Calculated properties

cesium zirconium chloride (CsZr2Cl9) (R3m)
functional: r2SCAN+rVV10
magnetic moment per formula unit: 0.00 μB

lutetium scandium nitride (LuSc2N3) (P-3m1)
functional: HSE06
magnetic moment: 0.00 μB per formula unit

copper platinum oxide (Cu4PtO5) (P2/m)
functional: r2SCAN
net moment per formula unit: 0.00 μB

MnAl2Sn (Cmcm)
functional: r2SCAN
magnetic moment: 0.00 μB/formula unit

OsPd11Au4Sn16 (P-3m1)
functional: r2SCAN
net moment: 0.00 μB/formula unit

YNi2B (P6222)
functional: PBE
total magnetization per formula unit: 0.00 Bohr magnetons

Cs20Na2Cu8TiNb8MoTe40 (C2)
functional: r2SCAN+rVV10
magnetic moment per formula unit: 0.00 μB

LiCa7Mg15GaO24 (P3m1)
functional: PBE0
total spin moment: 0.00 μB/formula unit